First-principles data

At the r²SCAN+rVV10 level, Cl7Hf3Te in Cm, No. 8 shows an energy above the convex hull of 32 meV per atom, an atomization energy per atom of 4.74 eV per atom, a density of 5.06 g/cm^3 and an E_form (SOC) of -1.855 eV per atom.
At the HSE06 level, BaTe5U2 in I4/mcm, No. 140 shows a calculated minimum direct energy gap of 0.71 eV.
According to r2SCAN, Ni3Cu4Zn in C2/m has a formation energy from the elements of -0.02 eV per atom.
According to LDA, PtTe4W in R-3m, No. 166 (remark: doubtful: it includes the strain energy of another functional's geometry) has a formation energy from the elements of 0.06 eV per atom.